Computed values

H3B7O9 (space group C2)
functional: GGA-PBE
unit cell volume (38 atoms): 1039 Å³

ZnH2CdO2Cl2 (space group P3m1)
functional: r²SCAN
cell volume: 111.7 Å³
number of formula units Z: 1

Bi2Sn3In4 (space group C2/m)
functional: r2SCAN+rVV10
unit cell volume: 513.7 Å³
number of formula units Z: 2

FeCuBC (space group Amm2)
functional: GGA-PBEsol
remark: not the ground state
volume of the conventional unit cell (8 atoms): 64.36 Å³